DFT results

Q: What does r²SCAN+D3(BJ) give for AuF$_2$ (gold difluoride) (Cmce)?
A: The cell volume (Z = 4) is 181.0 Å³ and the volume per atom is 15.08 Å³.

Q: What does PET-MAD-S 1.6 (machine-learned potential) give for beta-diniobium nitride?
A: The volume of the unit cell is 121.8 Å³, the number of atoms in the cell is 9 and the volume per atom is 13.53 Å³.

Task: estimate the r2SCAN result for BaCaCdGa$_2$GeO$_8$ (Pc).
Answer: unit-cell volume (28 atoms) 408.0 Å³

Task: estimate the r2SCAN result for W2As3 (P21/m).
Answer: unit cell volume 180.8 Å³, number of formula units Z 2 and volume per atom 18.08 Å³

Q: What does r2SCAN give for Li$_2$AgIn$_8$ (P4/mmm)?
A: The cell volume is 258.2 Å³ and the number of atoms in the cell is 11.

Task: estimate the r2SCAN result for Ti2AsS (P-6m2).
Answer: cell volume (Z = 1) 64.52 Å³

Q: What does r2SCAN give for CrCo$_2$Sn (Fm$\bar{3}$m)?
A: The volume of the unit cell (16 atoms) is 210.5 Å³.

Task: estimate the r2SCAN result for Gd$_3$CuSiS$_7$ (P6$_3$).
Answer: unit-cell volume 493.0 Å³, number of atoms in the cell 24 and volume per atom 20.54 Å³

Task: estimate the MACE-MPA-0 (machine-learned potential) result for V$_3$Pt$_5$ (Amm2).
Answer: unit cell volume (16 atoms) 234.4 Å³

Q: What does MACE-MPA-0 (machine-learned potential) give for YAu$_2$Cd (Fm$\bar{3}$m)?
A: The unit cell volume (Z = 4) is 344.2 Å³.

Task: estimate the r2SCAN result for FeSi (Pm-3m).
Answer: volume of the unit cell (Z = 1) 20.28 Å³

Q: What does r2SCAN give for LuFeGa (Ama2)?
A: The unit cell volume is 407.3 Å³ and the number of formula units Z is 8.

Task: estimate the HSE06+D3(BJ) result for HfZrTiSe$_6$ (P312).
Answer: conventional cell volume 203.7 Å³ and number of formula units Z 1

Task: estimate the PBEsol result for W$_4$AlIn$_3$O$_{16}$ (P$\bar{1}$).
Answer: unit cell volume 279.3 Å³ and number of formula units Z 1

Task: estimate the PET-MAD-S 1.6 (machine-learned potential) result for BaTa$_2$F$_6$ (P$\bar{3}$1m) (remark: doubtful: it relaxed to a cell whose proportions differ from the given one's by over 8%).
Answer: unit-cell volume (9 atoms) 130.6 Å³

Task: estimate the r2SCAN result for PtTh$_4$Te$_4$ (C2/m).
Answer: cell volume V (18 atoms) 615.4 Å³ and volume per atom 34.19 Å³